First-principles data

Task: estimate the HSE06 result for Zn₂I₃Br (space group Cmc2₁).
Answer: conventional cell volume 971.0 Å³ and number of formula units Z 4

Q: What does EAM (force field) give for ordered W₀.₅Mo₀.₅ (space group Ama2)?
A: The cell volume is 264.9 Å³, the number of atoms in the cell is 16 and the volume per atom is 16.56 Å³.

Task: estimate the PET-OMat-S (machine-learned potential) result for Ni₂MnGa (space group I4/mmm).
Answer: cell volume 96.54 Å³ and number of formula units Z 2

Q: What does r²SCAN give for Mn₄AlZn₃ (space group I4/mmm)?
A: The conventional cell volume is 220.8 Å³ and the number of atoms in the cell is 16.

Q: What does PET-MAD-S 1.6 (machine-learned potential) give for Rb₂NaLiTe₂ (space group P4̄m2)?
A: The unit-cell volume is 208.7 Å³ and the number of formula units Z is 1.

Task: estimate the r²SCAN result for LaY₂Ge₆ (space group P4̄m2).
Answer: unit cell volume 199.7 Å³ and number of formula units Z 1

Task: estimate the GGA-PBE result for BaIn4Si3 (space group P4/mmm).
Answer: conventional cell volume 211.2 Å³ and number of atoms in the cell 8

Task: estimate the GGA-PBEsol result for Ag₉Cu₈Ga₂₁O₃₆ (space group P3̄m1).
Answer: volume of the unit cell (Z = 1) 856.2 Å³

Task: estimate the HSE06+D3 result for AgNCO (space group P21/m).
Answer: volume of the unit cell (8 atoms) 128.2 Å³

Task: estimate the GGA-PBE result for Pd5Ga3 (space group Pbam).
Answer: unit cell volume (Z = 2) 240.3 Å³

Q: What does r²SCAN give for W₆C₅ (space group P6₃/mcm)?
A: The cell volume is 483.6 Å³ and the number of formula units Z is 4.

Q: What does r2SCAN+U give for PbCo(PO₄)₂ (space group C2/m)?
A: The unit cell volume is 294.5 Å³, the number of atoms in the cell is 24 and the volume per atom is 12.27 Å³.

Task: estimate the HSE06+D3 result for Te (space group P3₂21).
Answer: unit cell volume (9 atoms) 345.8 Å³

Q: What does r²SCAN give for LiLa₃Al₂ (space group P3̄m1)?
A: The cell volume is 338.3 Å³, the number of atoms in the cell is 12 and the volume per atom is 28.19 Å³.

Task: estimate the GGA-PBEsol result for TiSn₃S₈ (space group R3̄m).
Answer: unit cell volume (hexagonal axes, Z = 3) 798.1 Å³

Task: estimate the GGA-PBEsol result for Ge₂Si (space group I4₁/amd).
Answer: unit cell volume (12 atoms) 260.8 Å³

Task: estimate the PET-OMAD-S (machine-learned potential) result for half-Heusler LuNiSb (space group F-43m).
Answer: cell volume V (Z = 4) 238.6 Å³ and volume per atom 19.89 Å³

Task: estimate the HSEsol result for BaPbO3 (space group Imma).
Answer: unit cell volume (20 atoms) 302.9 Å³

Task: estimate the GGA-PBEsol result for wurtzite LiF (space group P6₃mc).
Answer: cell volume (4 atoms) 40.24 Å³

Task: estimate the r2SCAN+rVV10 result for LaYb3S6 (space group P21/m).
Answer: conventional cell volume 460.8 Å³ and number of atoms in the cell 20

Task: estimate the rev-vdW-DF2 result for W₂IrAg (space group Pmmm).
Answer: unit cell volume 62.00 Å³ and number of atoms in the cell 4

Q: What does GGA-PBE give for Ta5GeB2 (space group I4/mcm)?
A: The volume of the unit cell (Z = 4) is 459.5 Å³.

Q: What does PET-MAD-S 1.6 (machine-learned potential) give for SnC (space group R3m)?
A: The unit cell volume (hexagonal axes) is 675.6 Å³ and the number of atoms in the cell is 42.

Task: estimate the GGA-PBEsol result for Rb₂TlScCl₆ (space group P4/mmm).
Answer: unit cell volume (10 atoms) 321.3 Å³